DFT results

Compound	Space group	Method	Result
Au2Sc3Zn7	R-3m, #166	DFT (r2SCAN)	ρλ figure of merit along the worst transport axis 14.7 ×10⁻¹⁶ Ω m²
AlNb5Ru6	Immm, #71	DFT (r2SCAN)	ρλ figure of merit along the worst transport axis 28.7 ×10⁻¹⁶ Ω m²
As2CuSr	P4/nmm, #129	DFT (r2SCAN)	ρλ figure of merit along the worst transport axis 134 ×10⁻¹⁶ Ω m²
BaN	C2/m, #12	r2SCAN+rVV10	ρλ figure of merit along the worst transport axis 128 ×10⁻¹⁶ Ω m²; transport spin polarisation -1 %
FeIr5W4	P4/mmm, #123	DFT (r2SCAN)	ρλ figure of merit along the worst transport axis 21.2 ×10⁻¹⁶ Ω m²
Ba2Cu3Al5	Ibam	DFT (r2SCAN)	ρλ figure of merit along the worst transport axis 24.6 ×10⁻¹⁶ Ω m²
In2LaSb2	Cmcm, #63	r2SCAN+rVV10	ρλ figure of merit along the worst transport axis 177 ×10⁻¹⁶ Ω m²
Al2CaLa4	R-3m, #166	DFT (r2SCAN)	ρλ figure of merit along the worst transport axis 29.4 ×10⁻¹⁶ Ω m²
La2NiRu	P21/m, #11	DFT (r2SCAN)	ρλ figure of merit along the worst transport axis 60.9 ×10⁻¹⁶ Ω m²
Ba2Pt4ZnAs3	P-4m2	DFT (r2SCAN)	ρλ figure of merit along the worst transport axis 31.3 ×10⁻¹⁶ Ω m²
LaPTe	P21/m, #11	r2SCAN+rVV10	ρλ figure of merit along the worst transport axis 101 ×10⁻¹⁶ Ω m²
VRuRh	P63/mmc	DFT (r2SCAN)	ρλ figure of merit along the worst transport axis 15.7 ×10⁻¹⁶ Ω m²